Simulation summary

r2SCAN meta-GGA predicts that the magnesium manganese aluminum germanide MgMn$_3$Al$_2$Ge$_2$ in P-4m2 has a magnetization allowing for noncollinear spins of 0.57 T and a ΔE = E(FM) − E(lowest order, noncollinear included) of 69 meV per magnetic atom.

r2SCAN+U gives h-ferrosoferric oxide in Cmcm a magnetization allowing for noncollinear spins of 0.00 T and a resultant moment per magnetic site with spin orientations relaxed of 0.00 μB.

r2SCAN meta-GGA predicts that orthorhombic holmium ferrite (remark: 4f moments left out) has a magnetization allowing for noncollinear spins of 0.00 T and a resultant moment per magnetic site with spin orientations relaxed of 0.00 μB.